r²SCAN+rVV10 predicts that C20H14SSe in P-1, no. 2 has a cell volume V of 736.6 Å³, a number of atoms in the cell of 72 and a volume per atom of 10.23 Å³.
PET-OMAD-S+D3(BJ) (machine-learned potential) predicts that LiAgAl2S4 in I-4, no. 82 has a cell volume V of 310.1 Å³ and a number of atoms in the cell of 16.
PBEsol predicts that GaAl2P3 in P31m, no. 157 has a cell volume V (12 atoms) of 244.2 Å³.
rMS-RPBEl gives Na2AcLuSe4 in P2/m, no. 10 a cell volume V (8 atoms) of 229.1 Å³.
r²SCAN+rVV10 predicts that KH2S4 in P1 has a cell volume V (Z = 2) of 295.3 Å³.
PET-OMat-S+D3(BJ) (machine-learned potential) gives MgCu2TiS4 in I-4 a cell volume V (16 atoms) of 306.0 Å³.
WC gives Cu2ZnSiSSe3 in Cm, no. 8 a cell volume V of 320.3 Å³ and a number of atoms in the cell of 16.
PBE+SOC gives InN in P6_3/mmc, no. 194 a cell volume V of 55.02 Å³ and a number of formula units Z of 2.
PBEsol predicts that CrZrHfN3 in P3m1, no. 156 has a cell volume V (Z = 1) of 63.00 Å³ and a volume per atom of 10.50 Å³.
HSE06 gives Na2HfO3 in C2/m, no. 12 a cell volume V of 296.4 Å³ and a number of atoms in the cell of 24.
PBE+D3 gives InGaS2 in P-6m2 a cell volume V of 195.1 Å³ and a number of atoms in the cell of 8.
r²SCAN+rVV10 predicts that Ga2SO2(SO4)2F2 in C2, no. 5 has a cell volume V of 456.6 Å³ and a number of atoms in the cell of 34.
PBEsol gives HfZr2Ti3N6 in Cm a cell volume V of 252.5 Å³ and a number of formula units Z of 2.
SCAN gives B2 VFe (remark: doubtful) a cell volume V of 25.28 Å³, a number of atoms in the cell of 2 and a volume per atom of 12.64 Å³.
r2SCAN gives SrMg2Au in Cmcm, no. 63 a cell volume V of 419.5 Å³ and a number of formula units Z of 4.
r2SCAN gives LuIr7 in Fm-3m, no. 225 a cell volume V (Z = 4) of 477.4 Å³ and a volume per atom of 14.92 Å³.
LDA gives Hg3Sb2BrCl in P1, no. 1 a cell volume V (7 atoms) of 217.6 Å³ and a volume per atom of 31.09 Å³.
r²SCAN+rVV10 gives Hf5Si3N in I4/mcm, no. 140 a cell volume V (36 atoms) of 608.4 Å³.
r2SCAN predicts that Al2SnO4 in Ama2 has a cell volume V (Z = 4) of 393.4 Å³ and a volume per atom of 14.05 Å³.
PET-MAD-S 1.6 (machine-learned potential) gives BaCaAu2P2 in P-3m1, no. 164 a cell volume V of 139.2 Å³, a number of formula units Z of 1 and a volume per atom of 23.19 Å³.
PBE gives Hf2Rh3Zn3 in P4mm, no. 99 a cell volume V of 127.9 Å³ and a number of atoms in the cell of 8.
optB88-vdW predicts that ordered Sn0.5Si0.5P in I-42d, no. 122 has a cell volume V (16 atoms) of 362.8 Å³ and a volume per atom of 22.68 Å³.
r2SCAN predicts that SrAl2Sb2O7 in R32, no. 155 has a cell volume V (hexagonal axes, 36 atoms) of 581.0 Å³ and a volume per atom of 16.14 Å³.
r2SCAN gives MgWO4·H2O in P-1, no. 2 a cell volume V (Z = 2) of 213.5 Å³.